Computed values

We ran r2SCAN with HSE06 band edges on N on O's site in PKU-5 (Al4B6O15) (site 9b at 0.15 0.12 0.86, in the growth that favours it most) (remark: further charges may be stable) and found that its defect formation energy at mid-gap is 2.84 eV. When NaVCl2F4 (C2/m) is calculated with HSE06 hybrid DFT, the calculated bandgap energy is 2.63 eV. We ran r2SCAN meta-GGA on monoclinic NiTi2S4 (C2/m) and found that its N(EF) is 0.32 per eV per atom. We ran r2SCAN meta-GGA on Cu7Ag (R-3m) and found that its enthalpy of formation is 0.07 eV/atom. We ran r2SCAN meta-GGA on orthorhombic Zn2InPN4 (Pmn2_1) and found that its conduction band edge slope dE_c/dT at 300 K with fixed lattice parameters is -0.15 meV/K, its zero-point shift ΔE_CBM excluding lattice expansion is -89 meV and its conduction band edge shift at 300 K (fixed lattice) is -113 meV. When CaYPd4Si2P2 (P4mm) (+2% uniaxial strain along [110]) is calculated with r2SCAN meta-GGA, the mean strain normal to the load axis is -0.669 %. When LiNbO3-type FeScO3 is calculated with r2SCAN+U, the n-type DOS effective mass is 19 m_0, the conduction-band effective DOS at 300 K is 2e+21 per cm³, the separation between the lowest conduction band and the next one of the same spin is 0.02 eV, the mh* is 5.3 m_0, the mdh* is 18 m_0 and the effective density of states at the valence band edge at 300 K is 2e+21 per cm³. We ran EAM (force field) on tetragonal CoPd4Ni2Fe (P4mm) and found that its C44 is 84.65 GPa, its Hill-averaged Poisson ratio is 0.356, its isotropic aggregate VP is 4.822 km s⁻¹, its shear sound speed (polycrystalline) is 2.279 km s⁻¹ and its elastic Debye temperature θD is 323.0 K. When TbNiGe (Pnma) is calculated with r2SCAN meta-GGA, the mean Tb Bader volume is 16.5 Å³, the mean Ni Bader volume is 16.1 Å³ and the mean Ge Bader volume is 20.5 Å³. We ran r2SCAN, harmonic on tetragonal Ga2SiS (I-42d) and found that its lowest zone-center optical phonon frequency from r2SCAN (imaginary modes shown as negative) is 85 cm-1, its highest Γ-point phonon frequency without LO-TO splitting (r2SCAN) is 412 cm-1, its r2SCAN frequency of the softest cell-doubling mode (imaginary shown as negative) is 68 cm-1, its largest imaginary phonon frequency (r2SCAN, given as negative, 0 if none) is 0 cm-1, its upper limit of the r2SCAN phonon spectrum is 418 cm-1 and its mean vibrational frequency from the r²SCAN functional is 224 cm-1. We ran r2SCAN+rVV10 on Cu2NiTe3 (P21/m) and found that its absorptive part of the interband relative permittivity at 0.5 eV is 60, its absorptive part of the interband relative permittivity at 0.75 eV is 38, its absorptive part of the interband relative permittivity at 1 eV is 36, its absorptive part of the interband relative permittivity at 1.25 eV is 23, its absorptive part of the interband relative permittivity at 1.5 eV is 15 and its absorptive part of the interband relative permittivity at 2 eV is 8.1. We ran r2SCAN+rVV10 on In3Se4 (R-3m) and found that its rms displacement of In along c at 298 K is 0.134 angstrom, its u_rms,⊥c(In, 298 K) is 0.115 angstrom, its rms displacement of Se along c at 298 K is 0.113 angstrom and its u_rms,⊥c(Se, 298 K) is 0.114 angstrom. We ran r2SCAN+U and HSE06 on orthorhombic Fe2OF3 (Amm2) (remark: signs depend on the cell's orientation) and found that its piezoelectric stress constant (e15) is -0.75 C/m², its piezoelectric stress constant (e24) is -0.02 C/m², its piezoelectric stress constant (e31) is -0.52 C/m², its piezoelectric stress constant (e32) is 0.10 C/m² and its piezoelectric stress constant (e33) is 0.18 C/m². When zinc-blende AlP (F-43m) is calculated with DFT (PBEsol), the G-modulus is 46 GPa and the E-modulus is 117 GPa. When cubic MoFeCoPb (F-43m) is calculated with PET-OMat-S (machine-learned potential) (remark: without LO-TO splitting), the highest Γ-point phonon frequency is 178 cm-1. When Pbcm CaNb2O4(010) on Ibam SiSe2(100) is calculated with r2SCAN+rVV10, the work of separation W_sep is 0.48 J/m^2, the shortest nearest-neighbor distance across the interface is 2.99 angstrom and the interfacial dipole shift is -1.39 eV. When the hexagonal BaZnSiO4(11-20) surface (P6_3) is calculated with r2SCAN+rVV10, the surface energy γ is 1.22 J/m^2. We ran r2SCAN meta-GGA on Sc2Ni2Sn (P4/mbm) and found that its real part of the dielectric function at 633 nm is -1.1 and its dielectric loss factor ε″ at 633 nm wavelength is 21. We ran r2SCAN meta-GGA on tetragonal Sc3Co2Ru (P4/mmm) and found that its volume dependence of the magnetic moment, ∂ln m/∂ln V is 1.97 and its bulk modulus of elasticity is 112 GPa. We ran r2SCAN meta-GGA on ScZr3 (Pmm2) and found that its orbital-resolved DOS at EF for Sc 3d (eV⁻¹ per Sc atom) is 0.46 and its orbital-resolved DOS at EF for Zr 4d (eV⁻¹ per Zr atom) is 0.69. We ran r2SCAN+rVV10 on monoclinic K2Na3TlI6 (C2/m) and found that its mean Bader effective charge QB of K is 0.82 e, its mean Bader effective charge QB of Na is 0.87 e, its mean Bader effective charge QB of Tl is 0.58 e and its mean Bader effective charge QB of I is -0.81 e. When monoclinic TiPdAu4 (C2/m) is calculated with r2SCAN meta-GGA, the N(EF) is 0.44 per eV per atom. We ran r2SCAN meta-GGA on SrRu2Al10 (Cmcm) and found that its shortest Ru–Al bond length is 2.58 angstrom, its dNN(Al–Al) is 2.60 angstrom and its shortest Sr–Al bond length is 3.20 angstrom. We ran HSE06 + SOC on electron transport in orthorhombic MgTeO3 (Pnma) and found that its S (900 K, doping 1e+18 cm⁻³) is -775 μV/K, its S (900 K, doping 1e+19 cm⁻³) is -576 μV/K, its S (900 K, doping 1e+20 cm⁻³) is -378 μV/K and its S (900 K, doping 1e+21 cm⁻³) is -182 μV/K.